Calculated properties

1. LaAu2Ga2 (I4/mmm): r2SCAN (remark: metallic, and in good metals electrons carry most of the heat) B/G ratio 3.45, longitudinal wave speed c_L 3.62 km s⁻¹, transverse sound velocity 1.66 km s⁻¹, v_m 1.87 km s⁻¹, Debye temperature T_D 201 K, minimum lattice thermal conductivity 0.51 W/m·K
2. triclinic MoInMg2O6 (P1, #1): r2SCAN+U (remark: without LO-TO splitting) ω_max(Γ) 753 1/cm
3. monoclinic Pt2Ti2S6TeSe (Cm, #8): r2SCAN (remark: doubtful: the gap is so narrow that the bands may be inverted) m_e* 0.56 m_0
4. trigonal Ni2Co (P-3m1, #164): r2SCAN modulus of rigidity 104 GPa, Young's modulus (Y) 270 GPa
5. Y2Ni5Cu5 (Pmmm): r2SCAN colour parameter L* 82, a* 3, CIELAB b* 3, colour coordinate C* (CIELAB) 4
6. cubic AlZnRhHf (F-43m, #216): r2SCAN Bader volume averaged over Hf sites 13.3 Å^3, Bader volume averaged over Rh sites 24.0 Å^3, Bader volume averaged over Zn sites 15.5 Å^3, Bader volume averaged over Al sites 9.4 Å^3
7. gallium(III) antimonide-I, -2% biaxial strain in the (001) plane: optB86b-vdW volume per atom 28.6 Å³/atom
8. YAG (yttrium aluminium garnet) (Ia-3d, #230), Zr(Al) center, site 16a at 0 0 0, in the growth that favours it most: r2SCAN with HSE06 band edges (remark: further charges may be stable) E_form (E_F at midgap) -0.81 eV
9. tetragonal WVSb (I4/mmm, #139): r2SCAN+rVV10 calculated band gap energy E_g of the free-standing monolayer 0.00 eV
10. tetragonal Ni2O5S (I4_1/amd, #141): r2SCAN+U hole effective mass in the ab plane 6.9 m_0, hole effective mass along the c axis 3.5 m_0
11. orthorhombic WTi (Amm2, #38): r2SCAN Ti-projected mean phonon frequency 216 1/cm, W-projected mean phonon frequency 133 1/cm
12. MoF3 (Pm-3m): HSE06 with independent particles Abbe number from the HSE06 band structure 26.5, ion-clamped IPA dielectric constant computed on HSE06 bands 2.35, linear absorption coefficient at a wavelength of 193 nm from HSE06 hybrid-functional bands 0.31 per μm